Q: What does PBEsol give for Ca2Bi2SbPO8 [Cm]?
A: The unit cell volume (28 atoms) is 468.0 Å³.

Task: estimate the r²SCAN+rVV10 result for Ca3Zn2Ga2 [Immm].
Answer: unit cell volume (Z = 2) 328.4 Å³

Task: estimate the r2SCAN result for Li23PdTe12 [Pmm2, orthorhombic].
Answer: cell volume V (Z = 1) 821.5 Å³

Task: estimate the r2SCAN result for CaHfIr2Al [I-4m2, tetragonal].
Answer: volume of the conventional unit cell (10 atoms) 199.6 Å³

Task: estimate the r2SCAN result for YAgSe2 [P-42_1m, tetragonal].
Answer: volume of the conventional unit cell (8 atoms) 196.7 Å³ and volume per atom 24.59 Å³

Q: What does r2SCAN give for Sr8O7(O2) [C2/c, monoclinic]?
A: The cell volume V is 1137 Å³ and the number of atoms in the cell is 68.

Q: What does r2SCAN give for Ba3HfSn2O9 [P-3m1, trigonal]?
A: The conventional cell volume (Z = 1) is 213.8 Å³ and the volume per atom is 14.25 Å³.

Q: What does r²SCAN+U give for Mn2Sn3O8 [C2/m, monoclinic]?
A: The unit cell volume (Z = 2) is 338.3 Å³.

Q: What does r²SCAN+rVV10 give for RbGeP [Cm, monoclinic]?
A: The volume of the conventional unit cell is 450.8 Å³ and the number of atoms in the cell is 12.

Q: What does PET-OMAD-S (machine-learned potential) give for Y2PTe [R-3m, rhombohedral]?
A: The cell volume (hexagonal axes) is 297.8 Å³, the number of formula units Z is 3 and the volume per atom is 24.82 Å³.

Task: estimate the LDA result for BaAl4 [I4/mmm].
Answer: conventional cell volume 224.1 Å³, number of atoms in the cell 10 and volume per atom 22.41 Å³

Task: estimate the PET-OMat-S (machine-learned potential) result for rhombohedral perovskite PrNiO3.
Answer: cell volume (hexagonal axes, 30 atoms) 346.0 Å³

Q: What does WC give for LiAlC4N4 [P-43m]?
A: The unit cell volume is 213.3 Å³ and the number of atoms in the cell is 10.

Q: What does PET-OMAD-S+D3(BJ) (machine-learned potential) give for ordered Cs0.5K0.5CaP [P4mm, tetragonal]?
A: The unit cell volume is 182.2 Å³, the number of atoms in the cell is 6 and the volume per atom is 30.37 Å³.

Task: estimate the r2SCAN result for V3Al [I4/m, tetragonal].
Answer: cell volume (40 atoms) 569.2 Å³ and volume per atom 14.23 Å³

Task: estimate the PBEsol result for rock-salt ScS [Fm-3m].
Answer: unit cell volume (Z = 4) 136.3 Å³

Task: estimate the LDA result for kotulskite (palladium monotelluride).
Answer: cell volume V 82.12 Å³ and number of formula units Z 2

Q: What does r²SCAN+rVV10 give for RbGdCl4 [P2/c, monoclinic]?
A: The volume of the conventional unit cell (12 atoms) is 379.8 Å³.

Task: estimate the MACE-MPA-0 (machine-learned potential) result for La2CoNiO6 [R-3, rhombohedral].
Answer: unit cell volume (hexagonal axes, Z = 3) 356.9 Å³

Q: What does PBEsol give for MoRuCo2 [P4/mmm, tetragonal]?
A: The unit cell volume (4 atoms) is 48.21 Å³.

Task: estimate the r²SCAN+rVV10 result for Ca3PbF4 [P4/mmm, tetragonal].
Answer: cell volume 140.8 Å³ and number of formula units Z 1

Task: estimate the PET-OMat-S+D3(BJ) (machine-learned potential) result for C3H6N8O [P2_1/c, monoclinic].
Answer: conventional cell volume 702.2 Å³ and number of atoms in the cell 72

Q: What does HSE06 give for Ba2RuZnN [P4/mmm, tetragonal]?
A: The unit cell volume (5 atoms) is 125.7 Å³.

Q: What does r2SCAN give for Y2CoGe6 [Fm-3m]?
A: The unit-cell volume is 670.7 Å³, the number of formula units Z is 4 and the volume per atom is 18.63 Å³.